Computed values

1. Pb3GeO8 in P2: TM cell volume V 151.9 Å³, number of atoms in the cell 12